Computed values

Task: estimate the DFT-r2SCAN result for ordered Hf0.75Zr0.25O2 (P-1).
Answer: one-dimensional root-mean-square displacement of oxygen at 0 K 5.2 pm, one-dimensional root-mean-square displacement of oxygen at 300 K 7.0 pm, one-dimensional root-mean-square displacement of zirconium at 0 K 3.0 pm, one-dimensional root-mean-square displacement of zirconium at 300 K 5.2 pm, one-dimensional root-mean-square displacement of hafnium at 0 K 2.6 pm and one-dimensional root-mean-square displacement of hafnium at 300 K 5.1 pm